DFT results

When tetragonal Be<sub>2</sub>GeSiN<sub>4</sub> (space group I-42m, No. 121) is calculated with r²SCAN, the density is 4.14 g/cm³, the energy above competing phases is 6 meV/atom and the cohesive energy is 5.47 eV/atom.

We ran r²SCAN+rVV10 on Mg4Se3S (space group R3m) and found that its density is 3.03 g/cm³, its energy above competing phases is 39 meV/atom and its cohesive energy is 3.80 eV/atom.

We ran r²SCAN+rVV10 on amorphous Si<sub>0.78</sub>Al<sub>0.22</sub>O<sub>0.582</sub>N<sub>0.872</sub> (remark: a learned potential made the glass) and found that its density is 2.899 g/cm³, its Young's modulus is 178.016 GPa, its mean coordination of the cations is 4.029, its mean bond length is 1.735 Å and its formation energy is -1.797 eV/atom.

When TiSn3O8 (space group Cmmm) is calculated with r²SCAN, the density is 6.31 g/cm³, the energy above competing phases is 26 meV/atom and the cohesive energy is 5.31 eV/atom.